## TlLaS₂(0001) slab [R3̄m]
r2SCAN+rVV10 results
remark: may be polar
surface energy: 0.86 J/m2